formula & space group & method & remark & result \\
\hline
LiCeEuSe3 & Cmcm & r²SCAN+rVV10 & - & magnetic moment per formula unit 8.00 μB \\
Co7In & Fm-3m & DFT-PBEsol & another spin order may be lower & total spin moment 10.27 μB per formula unit \\
PdSe2 & C2/c & DFT-HSE06 & - & total spin moment per formula unit 0.00 μB \\
BiBO3 (bismuth orthoborate) & Cc & DFT-r2SCAN & - & magnetic moment 0.00 μB per formula unit \\
Zr2B2C & P63/mmc & DFT-r2SCAN & - & magnetic moment 0.00 μB per formula unit \\
Cu2MgAlS4 & I-42m & DFT-r2SCAN & - & magnetic moment per formula unit 0.94 μB \\
ZrMnSn & P-62m & DFT-r2SCAN & - & magnetic moment 2.92 μB/formula unit \\
LiCu2VS4 & P-42m & DFT-r2SCAN & - & magnetic moment 0.00 μB per formula unit \\
K2MnPoO6 & Fm-3m & PBE+U & - & total spin moment 0.00 μB per formula unit \\
Hf5Sn2S12 & C2/m & r²SCAN+rVV10 & - & net magnetic moment 0.00 μB per formula unit \\
HgPd3Te4 & P-3m1 & r²SCAN+rVV10 & - & total magnetic moment 0.00 μB per formula unit \\
TiF2 & Fm-3m & WC & other calculations of this phase find no net moment & magnetic moment 2.00 μB/formula unit \\
MnPdPt4 & C2/m & BLYP & not the ground state & magnetic moment 4.24 μB/formula unit \\
Pt3CdGa2 & P6/mmm & DFT-r2SCAN & - & total magnetic moment 0.00 μB per formula unit \\
KNa3Si8 & P6/mmm & DFT-r2SCAN & - & magnetic moment per formula unit 0.00 μB \\
Y2Ir2In & Immm & DFT-r2SCAN & - & net magnetic moment per formula unit 0.00 μB \\
Ti5Ge3 & P63/mcm & rVV10 & - & magnetic moment per formula unit 0.00 μB \\
MnUSe4 & P2/m & r²SCAN+rVV10 & - & total magnetic moment 5.00 μB/formula unit \\
RuPoBr6 & P-1 & HSE06+D3 & the magnetic order is undecided & total magnetic moment per formula unit 0.00 μB \\
Fe4Co2Ni2C & I4/mmm & DFT-r2SCAN & - & total magnetic moment 15.82 μB per formula unit \\
Th3BC & C2/m & DFT-r2SCAN & - & total spin moment 0.00 μB per formula unit \\
Ba2TlN & Cmcm & r²SCAN+rVV10 & - & total spin moment 0.00 μB/formula unit \\
Ca2GaGe3 & P63mc & DFT-r2SCAN & - & magnetic moment 0.00 μB/formula unit \\
YMg14Mn & P-6m2 & DFT-r2SCAN & - & net moment 4.63 μB per formula unit \\